Computed values

* Zn₃Ir₂Mg₂ (C2/m, No. 12): DFT-r2SCAN permittivity at 633 nm (ε1) -8.8, permittivity at 633 nm (ε2) 18